First-principles data

[HISS] EuPtSn₂Si (I4mm) (remark: another spin order may be lower): total spin moment = 6.99 μB per formula unit
[PBE+U] LiV₈GaO₁₆ (P1̄): total spin moment per formula unit = 0.00 μB
[r2SCAN+rVV10] LiSbSe2 (C2/c): net moment = 0.00 μB per formula unit
[r2SCAN] Ca₈Nb₇VO₂₄(O₂)₄ (P1): net moment = 0.00 μB per formula unit
[r2SCAN] TaNbH6As4O18 (P1): magnetic moment = 0.00 μB/formula unit
[r2SCAN+U] Mn2In2O7 (Fd-3m): total spin moment = 6.00 μB/formula unit
[r2SCAN] NaGaO2 (I-42d): net moment = 0.00 μB per formula unit
[r2SCAN] Be₂BO₂(BO₃) (Ima2): total spin moment = 0.00 μB/formula unit
[PBE+U] NaTlNi2O3 (P212121): net moment = 0.00 μB per formula unit
[r2SCAN+rVV10] beta-LiAsSe₂: magnetic moment = 0.00 μB per formula unit
[r2SCAN+U] Ba₃Sr₅Cu₄Co₄O₂₄ (Cm): total spin moment = 1.19 μB/formula unit
[PBEsol] hexagonal gadox (P3̄m1) (remark: other calculations of this phase find no net moment): net moment = 14.0 μB/formula unit
[r2SCAN] SrPb(SeO4)2 (I-4): total magnetic moment per formula unit = 0.00 μB
[r2SCAN+rVV10] Ag2CdSnSe4 (Pmn21): magnetic moment = 0.00 μB/formula unit
[r2SCAN+U] HgCrAsO₆ (P312): net magnetic moment = 1.00 μB/formula unit
[TM] Co₅Al (P6̄2m): total magnetic moment = 7.38 μB/formula unit
[r2SCAN] CaRu₂GeN (Cmcm): total spin moment per formula unit = 0.00 μB
[r2SCAN] OsBeSi (I4mm): total magnetic moment per formula unit = 0.00 μB
[HSE06] TiNi4 (R-3m) (remark: doubtful: the cell isn't fully relaxed; another spin order may be lower): magnetic moment = 3.20 μB per formula unit
[r2SCAN] TaP (I41md): total magnetic moment = 0.00 μB/formula unit
[r2SCAN+rVV10] MnMoSe4 (Cm): net magnetic moment = 0.00 μB per formula unit
[r2SCAN+rVV10] Ca3SnGe2Te6 (Pm): total magnetic moment = 0.00 μB/formula unit
[HSE06] PN₂H (phosphorus nitride imide) (P2₁2₁2₁): magnetic moment = 0.00 μB per formula unit
[r2SCAN+rVV10] Na3ScCl6 (P42/mmc): net moment = 0.00 μB per formula unit